1. TlCdCl2F [P21/m]: r2SCAN+rVV10 volume per atom 24 Å^3/atom
2. rubidium dysprosium thulium telluride (Rb3Dy2TmTe6) [C2/m]: r2SCAN+rVV10 (remark: 4f levels left out) distance to the convex hull 0.0 meV per atom, volumetric mass density 5.78 g/cm³
3. Tb6C3Se2 [C2/m]: r²SCAN volumetric mass density 8.00 g/cm³, energy relative to the most stable decomposition products -7 meV per atom, total density of states (TDOS) at E_F 0.32 per eV per atom
4. antimonic oxide [C2/c]: r²SCAN effective mass of holes at 6° to the c-axis 2.8 m_e, hole mass along the b-axis 3.3 m_e, effective hole mass along a direction tilted 6° from the normal to the b–c plane 8.4 m_e
5. calcium indium aluminum fluoride (CaInAlF6) [P312]: r²SCAN distance to the convex hull 85 meV per atom, E_coh per atom 4.95 eV per atom, volumetric mass density 3.24 g/cm³
6. tantalum(IV) selenide [R-3m]: r2SCAN+D4 compression modulus 38 GPa [experiment: TaSe2 (phase not stated): bulk modulus 44 GPa]
7. WO(P2O7) [C2/m], interstitial H atom: r2SCAN+rVV10 with HSE06 band edges (remark: further charges may be stable) unpaired-spin count for q = +1 0.00, unpaired-spin count for q = 0 1
8. YRu4P12 [Im-3]: r²SCAN heat of formation -0.7 eV per atom